At the r2SCAN level, the Ca-Ni-Cu compound CaNiCu11 (C2/m) shows a calculated band-gap energy of 0.00 eV. At the r2SCAN level, the Sr-Ca-Au compound SrCaAu (I4mm) shows a 5d orbital population per Au atom (occupied states) of 9.9 and a normalized first moment of the occupied Au 5d projected density of states about EF of -4.67 eV. According to r²SCAN+rVV10, copper zinc arsenide (CuZnAs) (Cmcm) has a frequency of the lowest Γ-point optical mode (negative values denote imaginary frequencies) of 58.15 cm-1. At the TM level, the Mg-Ir-Li-Zn compound MgIrLiZn (F222) shows a mean atomic volume of 13.9 Å^3/atom. At the r²SCAN+rVV10 level, AuY4TeSe2 (P2/m) shows a DOS at EF of 0.51 per eV per atom. According to r²SCAN+rVV10, Cs3La2TbTe6 (C2/m) has an energy offset between the first and second valence bands of 0.00 eV. At the r²SCAN+U level, the O 1s core level of Y2VO5 (C2/c) shows a core-level binding energy referenced to the VBM of 530.02 eV. According to r²SCAN+U, FeGeB2O6 (P-1) has an electron DOS mass mde of 7.7 mₑ, a conduction band effective density of states Nc at 300 K of 5.3e+20 cm⁻³, an energy offset of the next same-spin conduction band of 0.15 eV, a mh* of 30 mₑ, a hole DOS mass mdh of 17 mₑ and an effective density of states in the valence band at 300 K of 1.8e+21 cm⁻³.